With DFT-r2SCAN, we obtain for Cu2ZnSiSeS3 (Cm) a cell volume (16 atoms) of 298.1 Å³.
Calculations on PaNp$_{5}$S$_{6}$ (No. 12) with DFT-r2SCAN yield a conventional cell volume of 531.6 Å³ and a number of atoms in the cell of 24.
Calculations on Sn2Ge3C (P3m1) with DFT-r2SCAN yield a volume of the unit cell (Z = 1) of 134.7 Å³ and a volume per atom of 22.45 Å³.
Calculations on KBe2BO3F2 (R32) with DFT-PBEsol yield a unit cell volume (hexagonal axes, 27 atoms) of 319.9 Å³.
Calculations on VMo$_{3}$S$_{6}$Se$_{2}$ (No. 6) with GFN1-xTB (tight binding) (remark: doubtful: it relaxed to a cell whose proportions differ from the given one's by over 8%) yield a cell volume of 208.9 Å³ and a number of formula units Z of 1.
Calculations on Ba$_{2}$OTe (No. 129) with DFT-r2SCAN yield a unit cell volume (8 atoms) of 258.5 Å³ and a volume per atom of 32.31 Å³.
With DFT-PBE, we obtain for BaSrTi$_{2}$O$_{6}$ (BST50) (No. 99) a unit cell volume (10 atoms) of 128.9 Å³ and a volume per atom of 12.89 Å³.
Calculations on rhombohedral NiLa$_{2}$MnO$_{6}$ (No. 148) with DFT-PBEsol yield a unit cell volume (hexagonal axes, Z = 3) of 337.7 Å³.
Calculations on BiCuOS (bismuth copper oxysulfide) (No. 129) with DFT-r2SCAN yield a unit cell volume (Z = 2) of 128.4 Å³ and a volume per atom of 16.05 Å³.
Calculations on NaLiCO$_{3}$ (lithium sodium carbonate) (No. 189) with DFT-r2SCAN yield a cell volume (Z = 3) of 198.2 Å³.
Calculations on Ni$_{3}$CuAl$_{4}$ (No. 229) with DFT-r2SCAN yield a unit cell volume of 191.7 Å³ and a number of atoms in the cell of 16.
With r2SCAN+rVV10, we obtain for C$_{15}$H$_{17}$NO$_{2}$S (No. 2) a unit-cell volume (Z = 2) of 673.9 Å³.
Calculations on MoO(PO4) (Cc) with r2SCAN+U yield a unit cell volume (28 atoms) of 346.9 Å³.
Calculations on GdMo$_{2}$SbO$_{9}$ (No. 15) with DFT-r2SCAN yield a cell volume of 1659 Å³, a number of atoms in the cell of 104 and a volume per atom of 15.95 Å³.
With r2SCAN+SOC, we obtain for Ti$_{4}$CuAg (No. 123) a volume of the conventional unit cell (Z = 1) of 96.80 Å³.
With DFT (LDA), we obtain for hcp Re (P63/mmc) a unit-cell volume (2 atoms) of 28.48 Å³ and a volume per atom of 14.24 Å³.
With DFT-PBEsol, we obtain for ZrTi$_{3}$W$_{2}$Si$_{4}$ (No. 38) a conventional cell volume of 300.8 Å³ and a number of atoms in the cell of 20.
With DFT-r2SCAN, we obtain for Ca2GaAlO5 (Ima2) a volume of the unit cell of 415.4 Å³ and a number of atoms in the cell of 36.
Calculations on BaZr$_{4}$Si$_{2}$ (No. 123) with DFT-r2SCAN yield a unit cell volume of 173.0 Å³ and a number of atoms in the cell of 7.
With DFT-PBE, we obtain for InGaSbAs (Cm) a unit-cell volume of 477.2 Å³ and a number of atoms in the cell of 16.
With MACE-MPA-0 (machine-learned potential), we obtain for Ba$_{3}$Ti$_{2}$PbO$_{9}$ (No. 65) a volume of the conventional unit cell (30 atoms) of 424.9 Å³.
With SevenNet-0+D3(BJ) (machine-learned potential), we obtain for ThTeF$_{2}$ (No. 59) a unit cell volume of 154.1 Å³ and a number of atoms in the cell of 8.
Calculations on CuInSiO4 (Imma) with MACE-MPA-0 (machine-learned potential) yield a conventional cell volume of 326.1 Å³, a number of formula units Z of 4 and a volume per atom of 11.65 Å³.
With r2SCAN+U, we obtain for LiCoGe$_{2}$O$_{6}$ (No. 1) a volume of the conventional unit cell (Z = 2) of 217.4 Å³.
Calculations on CaNiSi2 (Cmcm) with DFT-r2SCAN yield a unit cell volume (Z = 4) of 266.7 Å³ and a volume per atom of 16.67 Å³.
With DFT-r2SCAN, we obtain for Cu2SF (R-3m) a unit cell volume (hexagonal axes) of 196.7 Å³ and a number of formula units Z of 3.
Calculations on CaZnTe$_{2}$ (No. 166) with PET-OMat-S (machine-learned potential) yield a cell volume (hexagonal axes, Z = 3) of 341.7 Å³ and a volume per atom of 28.48 Å³.
Calculations on TiVC2 (P-6m2) with PET-OMAD-S (machine-learned potential) yield a unit cell volume of 44.35 Å³ and a number of atoms in the cell of 4.
With WC, we obtain for MgAgPdZn (No. 47) a volume of the conventional unit cell of 61.72 Å³ and a number of atoms in the cell of 4.
Calculations on Fe$_{2}$NiB$_{2}$ (No. 71) with DFT-PBEsol yield a cell volume V of 84.20 Å³, a number of formula units Z of 2 and a volume per atom of 8.420 Å³.
With DFT (LDA), we obtain for CaAs$_{2}$O$_{6}$ (No. 12) a conventional cell volume (18 atoms) of 249.7 Å³.
Calculations on Sr10O(AsO4)6 (P-6) with DFT-HSE06 yield a cell volume of 659.7 Å³ and a number of formula units Z of 1.